NbSe₂ (0001)/Ta₂O₅ (111) was studied in r2SCAN+rVV10 (remark: this method failed a lab check: work of separation), where its work of separation equals 0.39 J/m². Na2 Se4 Sn1 U1 (space group P2/m) was studied in r2SCAN+rVV10, where its cohesive energy equals 4.06 eV/atom, its density equals 5.68 g/cm³ and its formation energy with spin-orbit coupling equals -1.241 eV/atom. Within r2SCAN meta-GGA, Ag2 In1 S2 Se1 (space group Cc) (+1% (001) biaxial strain) is found to have a volume of 25.2 Å³/atom. Within r2SCAN + SOC, holes in zabuyelite (lithium carbonate) (remark: The holes are so heavy that they may hop rather than move in bands, which the calculation assumes) is found to have a Seebeck coefficient at 300 K (doping 1e+18 per cm³) of 822 μV/K, a Seebeck coefficient at 300 K (doping 1e+19 per cm³) of 624 μV/K, a Seebeck coefficient at 300 K (doping 1e+20 per cm³) of 426 μV/K and a Seebeck coefficient at 300 K (doping 1e+21 per cm³) of 228 μV/K. Pd5 Ti1 Zn4 (space group P4/mmm) was studied in r2SCAN meta-GGA, where its bulk modulus equals 162 GPa. Within r2SCAN meta-GGA, Hf1 Na3 O6 Ru1 (space group R3̄c) is found to have a shear modulus of 34 GPa and a Young's modulus of 87 GPa. Within r2SCAN meta-GGA, La12Ru6In (space group Im-3) is found to have a field gradient Vzz (La) of -13.9 ×10²¹ V/m², a field gradient's asymmetry (La) of 0.50, a quadrupole coupling size (La) of 69.1 MHz, a highest NQR line (La) of 14.4 MHz, a field gradient Vzz (Ru) of 7.08 ×10²¹ V/m² and a field gradient's asymmetry (Ru) of 0.75. BaCa2F7 (space group C2/m) was studied in r2SCAN meta-GGA, where its electron mass (at 7° from a) equals 7.9 m_e and its electron mass (along b) equals 26 m_e.